We ran r²SCAN+U on AgCrO₇P₂ in P2₁/c, monoclinic and found that its main component Vzz of the EFG tensor at Ag is -7.79 ×10²¹ V/m², its (Vxx − Vyy)/Vzz at the Ag site is 0.33, its main component Vzz of the EFG tensor at Cr is -0.75 ×10²¹ V/m², its (Vxx − Vyy)/Vzz at the Cr site is 0.35, its absolute value of the nuclear quadrupole coupling constant of chromium is 2.70 MHz and its highest Cr NQR frequency is 1.38 MHz. We ran r2SCAN on AsC₂GeHf₄ in P6̄m2, hexagonal and found that its absorption cross section per particle volume (C_abs/V) for a small sphere immersed in water, 400 to 700 nm is 16 μm²/μm³ and its absorption cross section per particle volume (C_abs/V) for a small sphere immersed in water, 700 to 1350 nm is 5.0 μm²/μm³. When Rh4Ni in I4/m is calculated with PBEsol, the softest optical mode frequency at q = 0 (negative if unstable) is 162.7 cm-1. We ran r²SCAN+rVV10 on InPSr₃ in C2/m, monoclinic and found that its V/N is 36.8 A^3/atom. When a film of trigonal BaMg₂P₂(101̄1) on orthorhombic TaVO₅(100) is calculated with r²SCAN+rVV10, the work of separation W_sep is 0.431 J m⁻² and the minimum distance across the interface d_min is 1.98 Å. When a (101̄0)-oriented surface of C₂MoV in P3̄m1, trigonal (12.4 Å film) is calculated with PBEsol, the vacuum work function is 4.63 eV. We ran r2SCAN on AgSi₂Y₂ in P4/mbm, tetragonal and found that its spectral position of the reflectivity minimum is 700 nm and its reflectance at the dip is 38 %. When GeSbTe3 in P21/m (at 2 GPa) is calculated with r²SCAN+rVV10 (remark: doubtful), the electronic DOS in a window of about ±0.2 eV centered on the Fermi energy is 0.516 states/eV per atom. We ran r²SCAN shifted to the HSE06 gap on BrCsF₂ in R3̄m, rhombohedral and found that its refractive index perpendicular to the c axis at 589 nm is 1.43 and its refractive index at 589 nm for light polarized along c is 1.72. We ran r2SCAN on Ba₁₂O₂₈Ru₃V in P1, triclinic and found that its V/N is 16.2 A^3/atom. We ran r²SCAN+rVV10 on Ru(0001) on top of Ca-terminated orthorhombic perovskite-structured CaSnO₃(010) and found that its metal–substrate distance is 2.37 Å. When CoCr2TiO6 in R3 is calculated with r²SCAN+U, the Pugh's ratio B/G is 2.18, the vl is 8.27 km s⁻¹, the shear wave velocity is 4.41 km s⁻¹, the Debye sound velocity vD is 4.93 km s⁻¹, the T_Debye is 680 K and the κ_min is 2.0 W/(m·K). We ran r2SCAN on CuMnSe₄Zn₂ in I4̄2m, tetragonal and found that its V/N is 22.5 A^3/atom. We ran r²SCAN+rVV10 on a film of hexagonal ZrNi₃(0001) on hexagonal FeSn(0001) and found that its work of separation W_sep is 3.94 J m⁻², its minimum distance across the interface d_min is 2.55 Å and its CPD is -0.07 eV. We ran HSE06 on Ag₂AsCuS₄ in I4̄2m, tetragonal and found that its lowest E_f (antisite pair) is -0.01 eV. We ran EAM (force field) on CoNiPt2 in P-6m2 and found that its B0 is 231 GPa.